DFT results

Within r²SCAN, CsNa2CeCl6 (R3) is found to have a cell volume V (hexagonal axes, 30 atoms) of 917.4 Å³. Within r²SCAN, LiMn₂H₄ (Fd3̄m) is found to have a unit cell volume (56 atoms) of 434.0 Å³. BiCoSe (Pmn21) was studied in r²SCAN, where its volume of the unit cell (Z = 2) equals 119.9 Å³. Within SevenNet-0 (machine-learned potential), Mg₃CaO₄ (Pmmm) is found to have a conventional cell volume (Z = 1) of 86.70 Å³ and a volume per atom of 10.84 Å³. Within r²SCAN, A15 Mo₃Si (Pm3̄n) is found to have a volume of the unit cell of 116.6 Å³ and a number of atoms in the cell of 8. Rb₂CaBr₄ (I4/mmm) was studied in r2SCAN+rVV10, where its cell volume (Z = 2) equals 533.1 Å³. Within GGA-PBEsol, Pb₅S₃SeTe (R3m) is found to have a unit cell volume (hexagonal axes) of 829.2 Å³ and a number of formula units Z of 3. BaSrBiInO₆ (Pc) was studied in r²SCAN, where its unit cell volume equals 294.8 Å³ and its number of formula units Z equals 2. ScMo₂O₇F (P2/c) was studied in r²SCAN, where its cell volume (22 atoms) equals 287.5 Å³ and its volume per atom equals 13.07 Å³. MnZnSn2O6 (R3) was studied in MACE-MPA-0 (machine-learned potential), where its unit cell volume (hexagonal axes, 30 atoms) equals 367.6 Å³. KBa₇Ni₉Ru₃Zn₄GeAs₁₅ (Pmm2) was studied in r²SCAN, where its conventional cell volume equals 844.0 Å³, its number of atoms in the cell equals 40 and its volume per atom equals 21.10 Å³. Fe₂PtNi (Pmm2) was studied in GGA-PBEsol, where its conventional cell volume (4 atoms) equals 48.70 Å³. Within r²SCAN, NiTiN (P4/nmm) is found to have a cell volume of 60.66 Å³ and a number of atoms in the cell of 6. MgCu2-type SrAl₂ was studied in r²SCAN, where its volume of the unit cell equals 564.5 Å³ and its number of formula units Z equals 8. Within r²SCAN, Ti₅Si₄ (Pnma) is found to have a unit cell volume (Z = 4) of 542.9 Å³. Co₄NiSi₁₀ (R3̄m) was studied in GFN1-xTB (tight binding), where its unit cell volume (hexagonal axes, Z = 3) equals 623.8 Å³.